Computed values

| formula | symmetry | theory | remark | result |
|---|---|---|---|---|
| Sc3AgGa5 | P-62m | r2SCAN | - | cell volume (Z = 1) 160.1 Å³ |
| monoclinic TiLu4O4Se4 | #12 | MACE-MPA-0 (machine-learned potential) | - | cell volume 475.7 Å³; number of atoms in the cell 26; volume per atom 18.29 Å³ |
| triclinic C12H10I2ZnN2O4 | #2 | rVV10 | doubtful: the cell isn't fully relaxed | cell volume (31 atoms) 374.6 Å³; volume per atom 12.08 Å³ |
| TiCrMo | Imma | r2SCAN | - | cell volume 180.2 Å³; number of atoms in the cell 12 |
| orthorhombic ReTiP | #46 | r2SCAN | - | cell volume (Z = 12) 499.7 Å³ |
| NaSnS2 | R-3m | r2SCAN | - | cell volume (hexagonal axes) 263.8 Å³; number of atoms in the cell 12 |
| KIrS2 | P-3m1 | r2SCAN | - | cell volume (4 atoms) 81.59 Å³; volume per atom 20.40 Å³ |
| orthorhombic FeLiNaCl4 | #74 | r2SCAN+U | - | cell volume (28 atoms) 618.2 Å³; volume per atom 22.08 Å³ |
| cubic Mo3Ag | #221 | LDA | - | cell volume (4 atoms) 60.01 Å³ |
| rhombohedral Cu3K3As2 | #166 | r2SCAN+rVV10 | - | cell volume (hexagonal axes) 571.7 Å³; number of formula units Z 3 |
| ZrNi2 | I4/mmm | PET-OMat-S (machine-learned potential) | - | cell volume 86.73 Å³; number of atoms in the cell 6 |
| monoclinic NiTi3Si4 | #6 | PET-OMat-S (machine-learned potential) | - | cell volume 113.8 Å³; number of atoms in the cell 8 |
| triclinic Rb2Sb2STeSe2 | #1 | PET-OMAD-S (machine-learned potential) | - | cell volume 289.9 Å³; number of formula units Z 1 |
| monoclinic Al2Ag4Y3 | #12 | optPBE-vdW | - | cell volume 398.2 Å³; number of formula units Z 2 |
| AgNiIn2 | P-6m2 | HSE12 | - | cell volume 73.55 Å³; number of atoms in the cell 4 |
| In2AlSb3 | P3m1 | PBEsol | - | cell volume 392.3 Å³; number of atoms in the cell 12 |
| trigonal RuK2F6 | #164 | r2SCAN | - | cell volume (Z = 1) 131.0 Å³ |
| hexagonal ZnS | - | PBE | - | cell volume (4 atoms) 80.77 Å³; volume per atom 20.19 Å³ |
| tetragonal Pt2CoTi | #123 | r2SCAN | - | cell volume 56.12 Å³; number of atoms in the cell 4 |
| orthorhombic Al3Ag5Sr2 | #72 | r2SCAN | - | cell volume (40 atoms) 879.2 Å³ |
| orthorhombic Pd4Zr2HfGe2Si2 | #71 | PBEsol | - | cell volume (22 atoms) 355.3 Å³ |
| AlBSb2 | R3m | PBEsol | - | cell volume (hexagonal axes, Z = 3) 279.4 Å³ |
| orthorhombic BaSr2O4 | #71 | r2SCAN | - | cell volume 246.3 Å³; number of atoms in the cell 14 |
| orthorhombic TaTiO4 | #65 | PBEsol | - | cell volume 133.2 Å³; number of formula units Z 2 |
| triclinic Cs3NiO6 | #2 | r2SCAN+U | - | cell volume 451.6 Å³; number of formula units Z 2 |
| rhombohedral GaIn4AsSb4 | #160 | HSE06 | - | cell volume (hexagonal axes) 975.9 Å³; number of formula units Z 3 |
| In2Ga2PSb3 | P-4m2 | N12 | - | cell volume 232.8 Å³; number of atoms in the cell 8; volume per atom 29.10 Å³ |
| monoclinic Fe2NF3 | #14 | r2SCAN+U | - | cell volume 302.9 Å³; number of formula units Z 4; volume per atom 12.62 Å³ |
| monoclinic Fe2SrSiO5 | #11 | r2SCAN+U | - | cell volume 930.2 Å³; number of atoms in the cell 72 |
| orthorhombic ZnCd3S4 | #38 | r2SCAN | - | cell volume 381.4 Å³; number of formula units Z 2 |
| rhombohedral PbMo3Nb3Ge | #146 | r2SCAN | - | cell volume (hexagonal axes) 408.2 Å³; number of atoms in the cell 24 |
| hexagonal Hg2Ca2CTe | #174 | MACE-MPA-0 (machine-learned potential) | - | cell volume (18 atoms) 433.8 Å³ |